Calculated properties

Formula & Symmetry & Case & Functional & Result \\
\hline
TiCuZn11 & No. 12 & - & r²SCAN & Cu NQCC (absolute value) 5.12 MHz; Cu NQR frequency ν_NQR (highest line) 2.64 MHz \\
BaMg3Se4 & No. 194 & - & GGA-PBEsol & volume per atom 23.3 Å3/atom \\
CdGaAsS & No. 160 & S vacancy & DD-RSH-CAM & ε(+2/0) − E_v 0.54 eV; E_c − ε(+2/0) 1.09 eV \\
BiGeTeO6 & No. 163 & - & r²SCAN & log-log slope of magnetic moment versus volume 0.01; modulus of hydrostatic compression 139 GPa \\
Zr2CoGe(001) surface & No. 11 & 6.9 Å film & HSE06 & electronic DOS in a window of about ±0.2 eV centered on the Fermi energy 0.577 states/eV per atom \\
Ba2V2F11 & No. 145 & - & HSE06 & theoretical minimum direct band gap 1.91 eV \\
La4As3 & No. 220 & - & r²SCAN+rVV10 & net magnetic moment μ 0.00 Bohr magnetons per atom \\
Y2LuCrO & No. 123 & at 15 GPa & r²SCAN & a-axis lattice constant 4.600 angstrom; lattice parameter c 4.343 angstrom; calculated density 7.603 g cm⁻³; mean NN distance 2.421 angstrom; average of the 12 shortest interatomic distances from the Cr site 3.193 angstrom \\